Calculated properties

## RbNaHfO3 [Cmcm]
r²SCAN+rVV10 results
net spin moment: 0.00 μ_B/atom

## In1 K1 S2 [I-42d, no. 122]
HSEsol results
net spin moment: 0.00 μ_B/atom

## Hf1 Rh1 Si1 [Pnma, no. 62]
PBE results
net spin moment: 0.00 μ_B/atom

## LiThAsTe [R3m]
r²SCAN+rVV10 results
net spin moment: 0.00 μ_B/atom

## C1 Cd1 Ni3 [Pm-3m, no. 221], on the lattice of MgCNi3
PBE results
net spin moment: 0.00 μ_B/atom

## Cl1 Ge1 I1 [Pnma, no. 62]
r²SCAN results
net spin moment: 0.00 μ_B/atom

## F7 K3 N2 O6 Sb2 [C2/m, no. 12]
r²SCAN results
net spin moment: 0.00 μ_B/atom

## Th6FeGe3 [Immm]
r²SCAN results
net spin moment: 0.00 μ_B/atom

## SnICl [P21/c]
HSE06+D3 results
net spin moment: 0.00 μ_B/atom

## Li1 O5 Si1 U1 [Cc, no. 9]
HSE06 results
net spin moment: 0.00 μ_B/atom

## Ga1 Re1 Si1 [P4/nmm, no. 129]
r²SCAN results
net spin moment: 0.00 μ_B/atom

## As1 La1 S1 [Pnma, no. 62]
r²SCAN results
net spin moment: 0.00 μ_B/atom

## stannite AZTS
r²SCAN+rVV10 results
net spin moment: 0.00 μ_B/atom

## H1 Na1 Pd1 [P-6m2, no. 187]
r²SCAN results
net spin moment: 0.00 μ_B/atom

## Ce1 La2 Ni1 O6 [P4/mmm, no. 123]
PBE results
net spin moment: 0.09 μ_B/atom

## Th2 Y2 Yb1 [R-3m, no. 166]
r²SCAN results
net spin moment: 0.15 μ_B/atom

## Bi1 I2 Li5 [R3m, no. 160]
r²SCAN+rVV10 results
net spin moment: 0.00 μ_B/atom

## Na2PtBr6 [P-31m]
r²SCAN results
net spin moment: 0.00 μ_B/atom

## In4 K1 Pt3 [P4/mmm, no. 123]
r²SCAN results
net spin moment: 0.00 μ_B/atom

## Hg26 Pb15 Se11 [P4/mmm, no. 123]
r²SCAN results
net spin moment: 0.00 μ_B/atom

## Cu1 Te2 Zr6 [P-62m, no. 189]
r²SCAN results
net spin moment: 0.00 μ_B/atom

## Cs2 Lu3 O6 Rb1 [Cmcm, no. 63]
HSE06 results
net spin moment: 0.00 μ_B/atom

## CaSn2Cl6 [Amm2]
r²SCAN+rVV10 results
net spin moment: 0.00 μ_B/atom

## Ag2 Bi1 S4 Sb1 [R-3m, no. 166]
r²SCAN results
net spin moment: 0.00 μ_B/atom